Crystal & Symmetry & System & Theory & Remark & Result & measured \\
\hline
Mn3Fe2 & R-3m & - & r2SCAN meta-GGA & - & mean formation energy of a set of vacancies 1.53 eV & - \\
orthorhombic Cr1 F5 Rb1 & Pmc2$_{1}$, orthorhombic & - & r2SCAN+U & - & Weiss constant θ -14 K & - \\
Be$_{3}$Al$_{2}$Si$_{6}$O$_{18}$ beryl & - & - & r2SCANh & - & E$_{f}$ -3.1 eV per atom & formation enthalpy -9007 kJ/mol (beryl, 298 K) \\
Tl2TcBr4Cl2 & C2/m & - & r2SCAN + spin-orbit coupling & - & Cl orbital moment for magnetization along [0.86 0 1] 0.000 Bohr magnetons; m$_{orb}$(Cl) for M ∥ b 0.004 Bohr magnetons & - \\
triclinic In1 K3 O3 & P$\bar{1}$, triclinic & - & r2SCAN meta-GGA & - & number of 3p electrons per potassium atom in filled states 6.0; occupied K 3p band centre relative to the VBM -12.34 eV; number of 5s electrons per indium atom in filled states 0.7; occupied In 5s band centre relative to the VBM -4.08 eV; number of 5p electrons per indium atom in filled states 0.8; occupied In 5p band centre relative to the VBM -1.65 eV & - \\
Te$_{0.39}$Se$_{0.38}$Ge$_{0.12}$Sn$_{0.11}$ glass & - & - & r2SCAN with HSE06's shift & a learned potential made the glass; this method failed a lab check: Tauc gap, between like materials & theoretical band gap energy by the Tauc method 0.773 eV & - \\
monoclinic Ce1 Cl8 Fe2 & C2/m, monoclinic & - & HSE06 hybrid DFT & - & largest sphere-integrated Fe moment magnitude 3.66 Bohr magnetons; largest sphere-integrated Ce moment magnitude 0.77 Bohr magnetons; largest sphere-integrated Cl moment magnitude 0.13 Bohr magnetons & - \\
Pbcm PbO(100) on Pnma NdBO3(011) & - & - & r2SCAN+rVV10 with HSE06 band edges & 4f levels left out & barrier height for holes going from PbO to NdBO$_{3}$ 0.728 eV; barrier height for electrons going from NdBO$_{3}$ to PbO -2.80 eV & - \\
CaAu2S2 & I41/amd & - & r2SCAN meta-GGA & - & DOS effective mass m$_{d}$* of the conduction band 1.1 m₀; CB effective density of states at room temperature 3e+19 per cm³; gap to the next-higher conduction band 0.00 eV; m$_{h}$ 0.63 m₀; density-of-states mass m$_{d}$* for holes 1.2 m₀; 300 K effective density of valence-band states N$_{V}$ 3.3e+19 per cm³ & - \\
tetragonal La1 Zn2 Zr1 & P4/mmm, tetragonal & - & r2SCAN meta-GGA & metallic, and in good metals electrons carry most of the heat & ratio of bulk modulus to shear modulus 2.28; compressional wave velocity 4.16 km/s; transverse wave speed c$_{T}$ 2.19 km/s; Debye sound velocity v$_{D}$ 2.45 km/s; Debye temp. 260 K; lower limit of lattice thermal conductivity 0.61 W/(m K) & - \\
tetragonal Eu2 H4 Li1 & I4/mmm, tetragonal & - & r2SCAN meta-GGA & - & V/N 13 Å³/atom & - \\
Ba2Au2AsP & P-6m2 & - & r2SCAN+rVV10 & - & CIELAB lightness L* 72; a* (CIELAB colour) -6; yellowness (b*) 7; metric chroma C*$_{ab}$ 9 & - \\
monoclinic Cl4 Gd2 S1 & C2/c, monoclinic & T = 300 K & r2SCAN meta-GGA & - & lattice thermal conductivity κ$_{L}$ 1.1 W/(m K); lattice thermal conductivity without isotope scattering 1.1 W/(m K); lattice thermal conductivity at a crystallite size of 100 nm 0.89 W/(m K); lattice heat diffusivity 0.66 mm²/s; isochoric heat capacity Cv 1.64 MJ/(m³ K); specific-heat-weighted anharmonic phonon linewidth in percent of frequency 3.9 & - \\
P4/mmm TiAlN2(001) [rock salt (100)] on I4mm Pb2ZrTiO6(110) [perovskite (100)] & - & - & r2SCAN+rVV10 with HSE06 band edges & this method failed a lab check: a barrier's change between two metals on one substrate & Schottky barrier Φ$_{p}$ 2.82 eV & - \\
rhombohedral Cs6 Ge6 Tl6 Zn1 & R$\bar{3}$, rhombohedral & - & r2SCAN meta-GGA & - & theoretical E$_{gap}$ 0.9 eV & - \\
monoclinic Ag1 Au1 S3 & P2$_{1}$/c, monoclinic & - & r2SCAN meta-GGA & - & hull distance 96 meV per atom; E$_{coh}$ per atom 3.03 eV per atom; calculated density 5.90 g/cm^3; energy of formation including the spin-orbit interaction 0.004 eV per atom & - \\
Hf2Si & I4/mcm & - & r2SCAN meta-GGA & - & ⟨ε$_{2}$^inter⟩ (800–2500 nm) 26 & - \\
orthorhombic B2 Mo1 O6 & Ibam, orthorhombic & - & r2SCAN meta-GGA & - & theoretical E$_{gap}$ 2.9 eV & - \\
Mg2V2O7 & C2/c & start: HSE06 & G₀W₀@HSE06 & - & min. E$_{g}$^dir (G0W0, HSE06 start) 6.15 eV; G0W0 offset of the lowest direct gap above the band gap (HSE06 starting point) 0.11 eV & - \\
rhombohedral I6 Li1 Ta1 & R$\bar{3}$, rhombohedral & (01$\bar{1}$2) face & r2SCAN+rVV10 & - & γ$_{surf}$ 0.2 J m⁻² & - \\
NaPO3NH3 & P63 & - & r2SCAN meta-GGA & - & theoretical E$_{gap}$ 5.9 eV & - \\
tin indium oxide glass (In/(Sn+In) = 0.28) & - & - & r2SCAN meta-GGA & a learned potential made the glass & ε(0) 16.3 & - \\
Cr4SiSe8 & F-43m & - & r2SCAN meta-GGA & - & magnetization M 0.0 μB/atom & - \\
orthorhombic Hf1 Sr2 Te4 & Pbam, orthorhombic & - & r2SCAN+rVV10 shifted to the HSE06 gap & - & theoretical onset–gap separation (E$_{onset}$ − E$_{gap}$) 0.42 eV; optical absorption edge at 10 μm⁻¹ (direct transitions only) 2.38 eV; direct absorption coefficient at 589 nm 5.5 per μm; ideal solar cell efficiency η (thickness L = 0.5 μm, direct absorption) 21.2 % & - \\
tetragonal As2 Ir2 Sr1 & I4/mmm, tetragonal & - & r2SCAN meta-GGA & - & theoretical E$_{gap}$ 0.0 eV & - \\
I4/mmm Pt2Si(101) on Pbcn Mo2C(101) & - & - & r2SCAN+rVV10 & - & work per unit area to separate the interface into two free surfaces 3.26 J m⁻²; shortest interatomic distance across the interface 2.03 Å; contact potential difference Φ(Pt$_{2}$Si) − Φ(Mo$_{2}$C) 0.68 eV & - \\
orthorhombic C2 Er1 Mo1 & Pnma, orthorhombic & - & r2SCAN meta-GGA & - & CIELAB lightness L* 75; a* (CIELAB colour) 2; yellowness (b*) 2; metric chroma C*$_{ab}$ 3 & - \\
orthorhombic Al2 Ta3 Zr1 & Fmm2, orthorhombic & - & PET-OMAD-S (machine-learned potential) & - & bulk modulus 145 GPa & - \\
tetragonal Ag2 Sn1 Te4 Zn1 & I$\bar{4}$, tetragonal & substitutional Al on the Sn site (AlSn), in the growth environment that most promotes this defect & r2SCAN+rVV10 with HSE06 band edges & - & energy of formation for net charge 0 with the electron chemical potential at the VBM 0.41 eV; energy of formation for net charge -1 with the electron chemical potential at the VBM 0.46 eV & - \\
orthorhombic Cd1 Sb2 Sr2 & Cmc2$_{1}$, orthorhombic & - & HISS & - & theoretical minimum direct band gap 1.488 eV & - \\
orthorhombic As1 Gd1 Te1 & Pnma, orthorhombic & - & r2SCAN+rVV10 & - & ratio of bulk modulus to shear modulus 1.48; compressional wave velocity 4.13 km/s; transverse wave speed c$_{T}$ 2.46 km/s; Debye sound velocity v$_{D}$ 2.72 km/s; Debye temp. 275 K; lower limit of lattice thermal conductivity 0.58 W/(m K) & - \\
tetragonal Al1 Ni2 Pd9 Te2 & P4/mmm, tetragonal & double counting: fixed, bands: pbesol, kelvin: 600 & PBEsol+DMFT at 600 K with a fixed double counting, paramagnetic & - & DMFT bandgap E$_{g}$ in the PM phase 0.0 eV; largest long-lived local moment of the paramagnet along a single axis from dynamical mean-field theory 0.84 Bohr magnetons; largest single-axis instantaneous local moment from dynamical mean-field theory 1.05 Bohr magnetons & - \\